With r2SCAN with spin-orbit coupling in second variation, we obtain for orthorhombic FeCoPd₂Pt₂ [Amm2, No. 38] an orbital magnetic moment of the most magnetic atom (r2SCAN) of 0.046 Bohr magnetons.